Simulation summary

Crystal  Symmetry  Method  Remark  Result
O$_{4}$PaPu  R-3m  r2SCAN+U  -  total spin moment 0.00 μB/formula unit
CoRu  R-3m  GGA-PBEsol  another spin order may be lower  net moment per formula unit 0.91 μB
Co$_{2}$Fe$_{2}$Pt$_{3}$  C2/m  optPBE-vdW  another spin order may be lower  magnetic moment per formula unit 10.01 μB
HISc  R-3m  vdW-DF3-opt2  -  total spin moment 0.00 μB per formula unit
BF$_{4}$Na  Pmn2$_{1}$  r2SCAN meta-GGA  -  net magnetic moment 0.00 μB per formula unit
Ni$_{2}$Pt  I4/mmm  r2SCAN meta-GGA  -  magnetic moment 1.76 μB per formula unit
Ca3SbO  Pm-3m  GGA-PBE  -  magnetic moment 0.00 μB per formula unit
Co$_{4}$FeTa  F-43m  HISS  another spin order may be lower  total magnetic moment 9.21 μB per formula unit
B$_{2}$Co$_{4}$Fe$_{3}$Rh  P4/mbm  GGA-PBE  -  net magnetic moment per formula unit 13.61 μB
InTa$_{4}$  C2/m  r2SCAN meta-GGA  -  total magnetic moment 0.00 μB per formula unit
Ba$_{3}$MgSr$_{12}$  P4/mmm  r2SCAN meta-GGA  -  total spin moment per formula unit 0.47 μB
Tb7FeI12  R-3  r2SCAN+rVV10  4f moments left out; the magnetic order is undecided  magnetic moment per formula unit 1.0 μB
ScSbCl6  R3  r2SCAN+rVV10  -  magnetic moment 0.00 μB/formula unit
Se$_{6}$Ti$_{2}$V  R-3  GGA-PBEsol  another spin order may be lower  magnetic moment 1.21 μB/formula unit
Mg$_{3}$S$_{5}$Sr$_{2}$  R-3m  r2SCAN meta-GGA  -  magnetic moment 0.00 μB/formula unit
FNSr$_{4}$Te$_{2}$  P4mm  r2SCAN+rVV10  -  total magnetic moment 0.00 μB per formula unit
MgMnSe$_{2}$  Cm  revPBE  another spin order may be lower  total magnetic moment 5.0 μB/formula unit
GaMnRu$_{2}$  R-3m  r2SCAN meta-GGA  -  magnetic moment 0.00 μB/formula unit
Ir$_{4}$LaSr  R-3m  r2SCAN meta-GGA  -  magnetic moment 0.00 μB/formula unit
BeB2C2  Pmmn  r2SCAN+rVV10  -  total spin moment 0.00 μB per formula unit
Tl4CuO2I2  Ibam  r2SCAN+rVV10  -  total magnetic moment 0.00 μB/formula unit
C$_{4}$CrSc$_{3}$  Immm  r2SCAN+rVV10  -  total magnetic moment per formula unit 0.00 μB
HfNb$_{3}$Ti$_{2}$  C2/m  GGA-PBEsol  -  net magnetic moment 0.00 μB per formula unit
Bi$_{2}$Ca$_{2}$CsNa  P-3m1  r2SCAN meta-GGA  -  net moment 0.00 μB per formula unit